compound & space group & functional & result \\
\hline
monoclinic RuCoZr2Hf2Si4 & Cm, No. 8 & r2SCAN & unit cell volume 323.2 Å³; number of formula units Z 2; volume per atom 16.16 Å³ \\
cubic Ni3MgO4 & Pm-3m, No. 221 & r2SCAN & unit cell volume (Z = 1) 72.40 Å³; volume per atom 9.050 Å³ \\
rhombohedral NbTi4N5 & R-3m, No. 166 & PBE & conventional cell volume (hexagonal axes) 294.7 Å³; number of formula units Z 3; volume per atom 9.825 Å³ \\
C19H12N2O2 & C2221 & r2SCAN+rVV10 & unit-cell volume (140 atoms) 1336 Å³; volume per atom 9.540 Å³ \\
tetragonal AlGaAu2Ca & I-4m2, No. 119 & r2SCAN & unit cell volume (Z = 2) 202.7 Å³ \\
Sb2SiSe4 & R-3m & rev-vdW-DF2 & volume of the conventional unit cell (hexagonal axes) 528.6 Å³; number of formula units Z 3; volume per atom 25.17 Å³ \\
δ-WN & P-6m2 & LDA & unit cell volume 19.83 Å³; number of formula units Z 1 \\
orthorhombic GaAlCuTe4 & P222, No. 16 & PBEsol & unit-cell volume 199.5 Å³; number of formula units Z 1 \\
CaLa12Ni6 & Im-3 & r2SCAN+rVV10 & cell volume V (Z = 2) 1098 Å³ \\
monoclinic AlGaInAs3 & Cm, No. 8 & PBEsol & unit cell volume (Z = 2) 292.9 Å³ \\
trigonal ordered MoSe1.5Te0.5 & P3m1, No. 156 & PBE+D3(BJ) & cell volume (6 atoms) 124.6 Å³ \\
tetragonal InZnRh2 & P4/mmm, No. 123 & PBEsol & volume of the unit cell (Z = 1) 58.56 Å³ \\
tetragonal Rh4TiTa3 & I4/mmm, No. 139 & HSE12s & cell volume 243.5 Å³; number of atoms in the cell 16 \\
monoclinic Sn3Ni4Sb & Cm, No. 8 & PBEsol & unit cell volume 267.7 Å³; number of atoms in the cell 16 \\
trigonal Cd2CaAs2 & P-3m1, No. 164 & PET-MAD-S 1.6+D3(BJ) (machine-learned potential) & volume of the unit cell (5 atoms) 118.2 Å³; volume per atom 23.64 Å³ \\
orthorhombic MnBaS2 & Pnma, No. 62 & r2SCAN & cell volume (16 atoms) 406.6 Å³ \\
trigonal Pd2Te2SeS & P3m1, No. 156 & r2SCAN+D3(BJ) & cell volume V 126.3 Å³; number of formula units Z 1; volume per atom 21.05 Å³ \\
tetragonal CrCaCs2F6 & I4/mmm, No. 139 & r2SCAN+U & cell volume V 349.4 Å³; number of formula units Z 2 \\
triclinic SnPt4Pd2 & P1, No. 1 & r2SCAN & volume of the conventional unit cell (14 atoms) 221.1 Å³; volume per atom 15.79 Å³ \\
trigonal ZrSe2 & P-3m1, No. 164 & vdW-DF-cx & unit cell volume (3 atoms) 73.74 Å³; volume per atom 24.58 Å³ \\
BaFe2O6 & P-31m & r2SCAN+U & conventional cell volume 121.0 Å³; number of formula units Z 1 \\
Lu2O3 & Ia-3 & rVV10 & unit cell volume 1155 Å³; number of formula units Z 16 \\
Ga2Al2P3As & P3m1 & r2SCAN & unit cell volume 167.9 Å³; number of formula units Z 1 \\
tetragonal SnMgKRbTe4 & P4222, No. 93 & LDA & conventional cell volume (Z = 2) 505.8 Å³; volume per atom 31.61 Å³ \\
monoclinic VZrTiTe6 & Cm, No. 8 & r2SCAN+rVV10 & cell volume 506.2 Å³; number of formula units Z 2 \\
rhombohedral Ca2H3Br & R-3m, No. 166 & r2SCAN+rVV10 & conventional cell volume (hexagonal axes, Z = 3) 279.7 Å³ \\
cubic RuTiSrBaO6 & F-43m, No. 216 & HSE03 & unit cell volume (40 atoms) 490.1 Å³ \\
L21 CrRu2Ge & - & PBEsol & unit-cell volume (16 atoms) 208.8 Å³ \\
cubic AgNi4Pd & F-43m, No. 216 & SevenNet-l3i5 (machine-learned potential) & conventional cell volume 310.1 Å³; number of atoms in the cell 24; volume per atom 12.92 Å³ \\
defect chalcopyrite Ga2CdS4 & I-4, No. 82 & PET-OMAD-S (machine-learned potential) & unit cell volume (Z = 2) 310.8 Å³ \\
tetragonal Pt2HfMgSb2 & P-4m2, No. 115 & r2SCAN+rVV10 & volume of the unit cell 126.2 Å³; number of formula units Z 1 \\
tetragonal Cr5B2Si & I4/mcm, No. 140 & PET-OMat-S (machine-learned potential) & volume of the conventional unit cell 323.6 Å³; number of formula units Z 4 \\